{"compound": "tetragonal ScPdAu", "space_group": "I4mm", "method": "DFT (r2SCAN)", "bulk modulus [GPa]": 132}
{"compound": "triclinic Cu3O4", "space_group": "P-1", "method": "DFT (r2SCAN)", "bulk modulus [GPa]": 78}
{"compound": "trigonal SnBi4Po7", "space_group": "P-3m1", "method": "r2SCAN+rVV10", "bulk modulus [GPa]": 37}
{"compound": "PdAu", "space_group": "I41/amd", "method": "DFT (r2SCAN)", "bulk modulus [GPa]": 169}
{"compound": "HfNb5C6", "space_group": "C2/m", "method": "DFT (r2SCAN)", "bulk modulus [GPa]": 301}
{"compound": "monoclinic FeHC5O4", "space_group": "C2/m", "method": "DFT (r2SCAN)", "bulk modulus [GPa]": 65}
{"compound": "orthorhombic Ga2AlAsSb2", "space_group": "Imm2", "method": "PET-OMat-S (machine-learned potential)", "bulk modulus [GPa]": 50}
{"compound": "hexagonal LuPdZn", "space_group": "P-62m", "method": "DFT (r2SCAN)", "bulk modulus [GPa]": 105}